Computed values

r2SCAN meta-GGA gives Cd<sub>5</sub>ZnS<sub>4</sub>Te<sub>2</sub> (space group P3m1) a B<sub>0</sub> of 53 GPa.
r2SCAN+rVV10 gives C<sub>9</sub>H<sub>6</sub>O<sub>2</sub> (space group P-1) a B<sub>0</sub> of 14 GPa.
r2SCAN meta-GGA predicts that the lanthanum yttrium cobalt boride LaYCo<sub>4</sub>B<sub>4</sub> (space group P4/mmm) has a B<sub>0</sub> of 147 GPa.
HSE06 hybrid DFT gives Ti<sub>3</sub>BC<sub>3</sub> (space group P4/mmm) a B<sub>0</sub> of 241 GPa.
r2SCAN meta-GGA predicts that KGeIO<sub>6</sub> (space group P312) has a B<sub>0</sub> of 64 GPa.
GGA-PBEsol predicts that CaPbMo2O8 (space group I-4) has a B<sub>0</sub> of 77 GPa.
r2SCAN meta-GGA gives Ir3Zn7 (space group C2/m) a B<sub>0</sub> of 175 GPa.
PET-OMat-S (machine-learned potential) predicts that Cu<sub>2</sub>HgGeS<sub>2</sub>Te<sub>2</sub> (space group Fmm2) has a B<sub>0</sub> of 52 GPa.
r2SCAN meta-GGA gives WNiPt3 (space group C2/c) a B<sub>0</sub> of 284 GPa.
r2SCAN meta-GGA predicts that the Fe-Co compound Fe<sub>3</sub>Co (space group Imma) has a B<sub>0</sub> of 195 GPa.
r2SCAN meta-GGA gives the niobium cobalt germanide NbCo<sub>4</sub>Ge<sub>3</sub> (space group I4/mmm) (remark: doubtful: it relaxed to a cell whose proportions differ from the given one's by over 8%) a B<sub>0</sub> of 185 GPa.
r2SCAN meta-GGA gives the Y-Co-Rh-Ga compound YCoRh<sub>2</sub>Ga<sub>4</sub> (space group R-3m) a B<sub>0</sub> of 122 GPa.
r2SCAN meta-GGA predicts that the copper manganese gallium selenide CuMnGaSe<sub>3</sub> (space group Cm) has a B<sub>0</sub> of 62 GPa.
r2SCAN meta-GGA gives the Y-Mg-Cu compound YMg<sub>3</sub>Cu (space group Cmmm) a B<sub>0</sub> of 52 GPa.
r2SCAN meta-GGA predicts that the Zr-Ag-Zn compound ZrAgZn (space group P4/nmm) has a B<sub>0</sub> of 103 GPa.
GGA-PBEsol gives the Mg-Pt-In compound MgPtIn (space group F-43m) a B<sub>0</sub> of 93 GPa.